Calculated properties

GGA-PBEsol gives AgInGa4S4Se4 (P-42m) a cell volume of 326.9 Å³ and a number of formula units Z of 1.